Calculated properties

lithium iron oxide Li₃Fe₂O₅ in C2/c, no. 15 by PBEsol+DMFT at 600 K => magnetic-ion contribution to the states at the poorer edge of the DMFT gap (0 if there is no gap or a wide band sets it) 0.00 %
intermetallic CoNi in P6̄m2, no. 187, u: 4.0, double counting: fixed, bands: pbesol, kelvin: 600 by PBEsol+DMFT at 600 K with U = 4 eV and a fixed double counting => magnetic-ion contribution to the states at the poorer edge of the DMFT gap (0 if there is no gap or a wide band sets it) 0.00 %
VPS₃ in C2/m, no. 12, double counting: following, kelvin: 600 by r²SCAN+DMFT at 600 K => magnetic-ion contribution to the states at the poorer edge of the DMFT gap (0 if there is no gap or a wide band sets it) 56 %
intermetallic FePd₂Au in P4/mmm, no. 123, double counting: fixed, bands: r2scan, kelvin: 600 by r²SCAN+DMFT at 600 K with a fixed double counting => magnetic-ion contribution to the states at the poorer edge of the DMFT gap (0 if there is no gap or a wide band sets it) 0.00 %, mean persistent Fe moment (DMFT) 2.99 Bohr magnetons
cobalt palladium carbide Co₆Pd₂C in P4/mmm, no. 123, double counting: fixed, bands: r2scan, kelvin: 600 by r²SCAN+DMFT at 600 K with a fixed double counting => magnetic-ion contribution to the states at the poorer edge of the DMFT gap (0 if there is no gap or a wide band sets it) 0.00 %, mean persistent Co moment (DMFT) 0.99 Bohr magnetons
calcium manganese fluoride CaMn₂F₆ in Immm, no. 71, double counting: following, bands: r2scan, kelvin: 600 by r²SCAN+DMFT at 600 K => magnetic-ion contribution to the states at the poorer edge of the DMFT gap (0 if there is no gap or a wide band sets it) 0.00 %
zirconium niobium oxide ZrNbO₄ in I4₁md, no. 109, double counting: following, bands: r2scan, kelvin: 600 by r²SCAN+DMFT at 600 K => magnetic-ion contribution to the states at the poorer edge of the DMFT gap (0 if there is no gap or a wide band sets it) 0.00 %
Mn6Fe7 in R-3m by PBEsol+DMFT at 600 K with a fixed double counting => magnetic-ion contribution to the states at the poorer edge of the DMFT gap (0 if there is no gap or a wide band sets it) 0.00 %, mean persistent Mn moment (DMFT) 3.33 Bohr magnetons